formula	symmetry	theory	result
Cs2 Sc2 Se6 Zr1	C2/m, No. 12	r2SCAN+rVV10	Sc quadrupolar coupling constant C<sub>Q</sub> (absolute value) 1.15 MHz; maximum scandium nuclear quadrupole resonance (NQR) frequency 0.247 MHz; electric field gradient (EFG) V<sub>zz</sub> at zirconium nuclei -0.35 ×10²¹ V/m²; electric field gradient asymmetry η at the zirconium nucleus 0.17; Zr quadrupolar coupling constant C<sub>Q</sub> (absolute value) 1.47 MHz; maximum zirconium nuclear quadrupole resonance (NQR) frequency 0.440 MHz
MgNiO2	P4/mmm	r2SCAN+U	Ni quadrupolar coupling constant C<sub>Q</sub> (absolute value) 1.79 MHz; maximum nickel nuclear quadrupole resonance (NQR) frequency 0.894 MHz
Ge1 K1 Na1 O3	Pna2<sub>1</sub>, No. 33	DFT (r2SCAN)	Na quadrupolar coupling constant C<sub>Q</sub> (absolute value) 1.60 MHz; maximum sodium nuclear quadrupole resonance (NQR) frequency 0.868 MHz; electric field gradient (EFG) V<sub>zz</sub> at germanium nuclei -12.3 ×10²¹ V/m²; electric field gradient asymmetry η at the germanium nucleus 0.83; Ge quadrupolar coupling constant C<sub>Q</sub> (absolute value) 58.5 MHz; maximum germanium nuclear quadrupole resonance (NQR) frequency 9.19 MHz
Cu2 Ga2 La1 Sc1	P-3m1, No. 164	DFT (r2SCAN)	Sc quadrupolar coupling constant C<sub>Q</sub> (absolute value) 5.50 MHz; maximum scandium nuclear quadrupole resonance (NQR) frequency 1.18 MHz; electric field gradient (EFG) V<sub>zz</sub> at copper nuclei 3.70 ×10²¹ V/m²; electric field gradient asymmetry η at the copper nucleus 0.00; Cu quadrupolar coupling constant C<sub>Q</sub> (absolute value) 19.7 MHz; maximum copper nuclear quadrupole resonance (NQR) frequency 9.85 MHz
Ag1 Cl6 K1 Th1	P-31c, No. 163	r2SCAN+rVV10	Cl quadrupolar coupling constant C<sub>Q</sub> (absolute value) 6.88 MHz; maximum chlorine nuclear quadrupole resonance (NQR) frequency 3.45 MHz
Sr2CaPt2	Immm	DFT (r2SCAN)	Ca quadrupolar coupling constant C<sub>Q</sub> (absolute value) 5.98 MHz; maximum calcium nuclear quadrupole resonance (NQR) frequency 1.26 MHz
Gd1 H1 Te1	P-6m2, No. 187	DFT (r2SCAN)	H quadrupolar coupling constant C<sub>Q</sub> (absolute value) 0.025 MHz; maximum hydrogen nuclear quadrupole resonance (NQR) frequency 0.019 MHz; electric field gradient (EFG) V<sub>zz</sub> at tellurium nuclei 8.22 ×10²¹ V/m²; electric field gradient asymmetry η at the tellurium nucleus 0.00
V3Mn2Ga2	R-3m	DFT (r2SCAN)	Ga quadrupolar coupling constant C<sub>Q</sub> (absolute value) 15.4 MHz; maximum gallium nuclear quadrupole resonance (NQR) frequency 7.71 MHz
Be1 Cl4 Ga1 Na1	P2<sub>1</sub>/m, No. 11	DFT (r2SCAN)	Be quadrupolar coupling constant C<sub>Q</sub> (absolute value) 0.128 MHz; maximum beryllium nuclear quadrupole resonance (NQR) frequency 0.064 MHz; electric field gradient (EFG) V<sub>zz</sub> at gallium nuclei -1.57 ×10²¹ V/m²; electric field gradient asymmetry η at the gallium nucleus 0.38; Ga quadrupolar coupling constant C<sub>Q</sub> (absolute value) 6.48 MHz; maximum gallium nuclear quadrupole resonance (NQR) frequency 3.32 MHz
Ba1 Mg4 Sn8	I4/mmm, No. 139	DFT (r2SCAN)	Mg quadrupolar coupling constant C<sub>Q</sub> (absolute value) 1.31 MHz; maximum magnesium nuclear quadrupole resonance (NQR) frequency 0.361 MHz
Al4 Ir3 Pd1	P4/mmm, No. 123	DFT (r2SCAN)	Al quadrupolar coupling constant C<sub>Q</sub> (absolute value) 1.91 MHz; maximum aluminum nuclear quadrupole resonance (NQR) frequency 0.511 MHz
Cu2 Hf4 S1	C2/m, No. 12	DFT (r2SCAN)	S quadrupolar coupling constant C<sub>Q</sub> (absolute value) 2.09 MHz; maximum sulfur nuclear quadrupole resonance (NQR) frequency 1.07 MHz
Cu2 Ge2 Ho1	I4/mmm, No. 139	DFT (r2SCAN)	Ge quadrupolar coupling constant C<sub>Q</sub> (absolute value) 25.9 MHz; maximum germanium nuclear quadrupole resonance (NQR) frequency 4.32 MHz
B1 Ga1 Na2 Se4	I-4, No. 82	DFT (r2SCAN)	B quadrupolar coupling constant C<sub>Q</sub> (absolute value) 0.198 MHz; maximum boron nuclear quadrupole resonance (NQR) frequency 0.099 MHz; electric field gradient (EFG) V<sub>zz</sub> at selenium nuclei 25.7 ×10²¹ V/m²; electric field gradient asymmetry η at the selenium nucleus 0.92
Al1 Au1 Zr1	Pnma, No. 62	DFT (r2SCAN)	Al quadrupolar coupling constant C<sub>Q</sub> (absolute value) 6.67 MHz; maximum aluminum nuclear quadrupole resonance (NQR) frequency 2.00 MHz
Ca2 Ga4 In1 Pt3	P-4m2, No. 115	DFT (r2SCAN)	In quadrupolar coupling constant C<sub>Q</sub> (absolute value) 53.4 MHz; maximum indium nuclear quadrupole resonance (NQR) frequency 8.89 MHz
C5H11CuNO7S	P21	r2SCAN+rVV10	Cu quadrupolar coupling constant C<sub>Q</sub> (absolute value) 79.5 MHz; maximum copper nuclear quadrupole resonance (NQR) frequency 39.9 MHz; electric field gradient (EFG) V<sub>zz</sub> at sulfur nuclei -28.0 ×10²¹ V/m²; electric field gradient asymmetry η at the sulfur nucleus 0.63; S quadrupolar coupling constant C<sub>Q</sub> (absolute value) 46.9 MHz; maximum sulfur nuclear quadrupole resonance (NQR) frequency 25.0 MHz
As2 Co1 Ni1 Sr1	I-4m2, No. 119	DFT (r2SCAN)	Co quadrupolar coupling constant C<sub>Q</sub> (absolute value) 30.4 MHz; maximum cobalt nuclear quadrupole resonance (NQR) frequency 6.52 MHz; electric field gradient (EFG) V<sub>zz</sub> at nickel nuclei -1.83 ×10²¹ V/m²; electric field gradient asymmetry η at the nickel nucleus 0.00; Ni quadrupolar coupling constant C<sub>Q</sub> (absolute value) 7.15 MHz; maximum nickel nuclear quadrupole resonance (NQR) frequency 3.58 MHz
Mn1 Po2 Rb2 S6	P6<sub>3</sub>/mcm, No. 193	r2SCAN+rVV10	Mn quadrupolar coupling constant C<sub>Q</sub> (absolute value) 1.48 MHz; maximum manganese nuclear quadrupole resonance (NQR) frequency 0.444 MHz; electric field gradient (EFG) V<sub>zz</sub> at polonium nuclei -5.23 ×10²¹ V/m²; electric field gradient asymmetry η at the polonium nucleus 0.00; electric field gradient (EFG) V<sub>zz</sub> at sulfur nuclei -8.28 ×10²¹ V/m²; electric field gradient asymmetry η at the sulfur nucleus 0.05
NaZn(CO<sub>3</sub>)(OH)	Pc, No. 7	DFT (r2SCAN)	Zn quadrupolar coupling constant C<sub>Q</sub> (absolute value) 16.3 MHz; maximum zinc nuclear quadrupole resonance (NQR) frequency 4.45 MHz; electric field gradient (EFG) V<sub>zz</sub> at hydrogen nuclei 3.37 ×10²¹ V/m²; electric field gradient asymmetry η at the hydrogen nucleus 0.04; H quadrupolar coupling constant C<sub>Q</sub> (absolute value) 0.233 MHz; maximum hydrogen nuclear quadrupole resonance (NQR) frequency 0.177 MHz
C<sub>12</sub>H<sub>12</sub>F<sub>8</sub>I<sub>2</sub>N<sub>2</sub>	P2<sub>1</sub>/c, No. 14	r2SCAN+rVV10	I quadrupolar coupling constant C<sub>Q</sub> (absolute value) 2117 MHz; maximum iodine nuclear quadrupole resonance (NQR) frequency 635 MHz
Al2 Cu1 La3 O9	P-3m1, No. 164	DFT (r2SCAN)	Al quadrupolar coupling constant C<sub>Q</sub> (absolute value) 0.184 MHz; maximum aluminum nuclear quadrupole resonance (NQR) frequency 0.055 MHz
Li1 Mn1 Na1 O3	C2/m, No. 12	r2SCAN+U	Mn quadrupolar coupling constant C<sub>Q</sub> (absolute value) 14.3 MHz; maximum manganese nuclear quadrupole resonance (NQR) frequency 4.27 MHz
La2RuPt3Al4	P-4m2	DFT (r2SCAN)	Ru quadrupolar coupling constant C<sub>Q</sub> (absolute value) 101 MHz; maximum ruthenium nuclear quadrupole resonance (NQR) frequency 30.2 MHz
Bi1 F1 La2 N1	I-4m2, No. 119	DFT (r2SCAN)	Bi quadrupolar coupling constant C<sub>Q</sub> (absolute value) 770 MHz; maximum bismuth nuclear quadrupole resonance (NQR) frequency 128 MHz; electric field gradient (EFG) V<sub>zz</sub> at nitrogen nuclei 0.00 ×10²¹ V/m²; electric field gradient (EFG) V<sub>zz</sub> at fluorine nuclei 1.56 ×10²¹ V/m²; electric field gradient asymmetry η at the fluorine nucleus 0.00
Ba2 Cl6 Cr1	P2<sub>1</sub>/c, No. 14	r2SCAN+U+rVV10	Cr quadrupolar coupling constant C<sub>Q</sub> (absolute value) 22.3 MHz; maximum chromium nuclear quadrupole resonance (NQR) frequency 11.2 MHz
Br1 Eu1 H1	P4/nmm, No. 129	DFT (r2SCAN)	H quadrupolar coupling constant C<sub>Q</sub> (absolute value) 0.0011 MHz; maximum hydrogen nuclear quadrupole resonance (NQR) frequency 0.0008 MHz; electric field gradient (EFG) V<sub>zz</sub> at bromine nuclei -1.38 ×10²¹ V/m²; electric field gradient asymmetry η at the bromine nucleus 0.00; Br quadrupolar coupling constant C<sub>Q</sub> (absolute value) 10.3 MHz; maximum bromine nuclear quadrupole resonance (NQR) frequency 5.16 MHz
Br1 Cl3 Hg1 K2	R-3m, No. 166	r2SCAN+rVV10	Cl quadrupolar coupling constant C<sub>Q</sub> (absolute value) 28.0 MHz; maximum chlorine nuclear quadrupole resonance (NQR) frequency 14.0 MHz
C<sub>19</sub>H<sub>11</sub>NO<sub>2</sub>RuS	P-1, No. 2	r2SCAN+rVV10	Ru quadrupolar coupling constant C<sub>Q</sub> (absolute value) 198 MHz; maximum ruthenium nuclear quadrupole resonance (NQR) frequency 59.3 MHz; electric field gradient (EFG) V<sub>zz</sub> at sulfur nuclei 15.9 ×10²¹ V/m²; electric field gradient asymmetry η at the sulfur nucleus 0.68; S quadrupolar coupling constant C<sub>Q</sub> (absolute value) 26.7 MHz; maximum sulfur nuclear quadrupole resonance (NQR) frequency 14.3 MHz
Nb4 Pd1 Ta4	I4/mmm, No. 139	DFT (r2SCAN)	Nb quadrupolar coupling constant C<sub>Q</sub> (absolute value) 41.5 MHz; maximum niobium nuclear quadrupole resonance (NQR) frequency 6.92 MHz; electric field gradient (EFG) V<sub>zz</sub> at palladium nuclei 8.81 ×10²¹ V/m²; electric field gradient asymmetry η at the palladium nucleus 0.00; Pd quadrupolar coupling constant C<sub>Q</sub> (absolute value) 141 MHz; maximum palladium nuclear quadrupole resonance (NQR) frequency 42.2 MHz
MnVI4	P2/m	r2SCAN+U+rVV10	V quadrupolar coupling constant C<sub>Q</sub> (absolute value) 0.247 MHz; maximum vanadium nuclear quadrupole resonance (NQR) frequency 0.048 MHz
AcAg2Zn3	P6/mmm	DFT (r2SCAN)	Zn quadrupolar coupling constant C<sub>Q</sub> (absolute value) 8.75 MHz; maximum zinc nuclear quadrupole resonance (NQR) frequency 2.60 MHz